Simulation summary

Calculations on CdZn2S2Se (I-4m2) (at 3 GPa) with r2SCAN yield a ΔV/V of -3.986 %.
With PBEsol, we obtain for MnCoZn2 (I4/mmm) (under 3 GPa pressure) a ΔV/V of -1.979 %.
Calculations on IrCo8 (I4/mmm) (at 12 GPa) with PBEsol yield a ΔV/V of -4.288 %.
With r2SCAN, we obtain for SnGeSi4 (P3m1) (at 2 GPa) a ΔV/V of -2.366 %.
Calculations on ScInGaN3 (P3m1) (under 6 GPa pressure) with r2SCAN yield a ΔV/V of -2.665 %.
Calculations on Pt3ZrTeSe7 (P3m1) (under 1 GPa pressure) with r2SCAN+D3(BJ) yield a ΔV/V of -3.190 %.
Calculations on GaAl2B2Sb5 (R3m) (under 6 GPa pressure) with r2SCAN yield a ΔV/V of -7.488 %.
With r2SCAN+rVV10, we obtain for r-boron nitride (R3m) (under 4.5 GPa pressure) a ΔV/V of -7.746 %.
With r2SCAN, we obtain for WFe3Si2 (P4/mmm) (under 6 GPa pressure) a ΔV/V of -1.941 %.
With r2SCAN, we obtain for hexagonal delafossite ScCuO2 (under 5 GPa pressure) a ΔV/V of -3.240 %.